{"formula": "CeCo2Ge2", "sg": "I4/mmm", "case": "(001) surface, ending in half a plane of Ce over Ge", "xc": "DFT (r2SCAN)", "surface energy [J/m2]": 1.40}
{"formula": "Cs2SnICl3", "sg": "I4mm", "xc": "r2SCAN+rVV10", "electron effective mass [m_e]": 0.36}
{"formula": "rhombohedral Sb", "sg": "R-3m", "case": "+1% biaxial strain in the (11-20) plane", "xc": "vdW-DF3-opt2", "lowest optical phonon at the zone centre (negative if imaginary) [cm⁻¹]": 101.6}
{"formula": "Ti₂NbGa₄", "sg": "I4/mmm", "xc": "DFT (r2SCAN)", "unscreened plasma energy of free electrons [eV]": 3.05, "least unscreened plasma energy over polarisations [eV]": 2.58, "lowest plasmon [eV]": 16.64, "sunlight absorbed by an opaque piece [%]": 48, "daylight through a 10 nm film [%]": 21, "width of hyperbolic range [eV]": 0.00}
{"formula": "FeRhAs4", "sg": "P2/m", "xc": "DFT (r2SCAN)", "remark": "metallic, and in good metals electrons carry most of the heat", "bulk over shear modulus": 1.42, "longitudinal sound speed [km/s]": 5.79, "transverse sound speed [km/s]": 3.49, "mean sound speed [km/s]": 3.86, "Debye temperature [K]": 453, "minimum lattice thermal conductivity [W/(m K)]": 1.1}
{"formula": "HgZn3S4", "sg": "Cm", "xc": "rMS-RPBEl", "formation energy [eV/atom]": -0.51}
{"formula": "GeSe₂", "sg": "Ibam", "case": "electrons", "xc": "r2SCAN + spin-orbit coupling", "highest power factor over relaxation time (300 K) [×10¹⁰ W/(m K² s)]": 2.9, "highest power factor over relaxation time (600 K) [×10¹⁰ W/(m K² s)]": 7.7, "highest power factor over relaxation time (900 K) [×10¹⁰ W/(m K² s)]": 20}
{"formula": "Hf4Cu2AsP", "sg": "Pm", "xc": "DFT (r2SCAN)", "bulk modulus [GPa]": 160}